{"formula": "Al₃Co₄Ti₂", "sg": "No. 164", "xc": "HSE06", "cell volume (9 atoms) [Å³]": 118.2}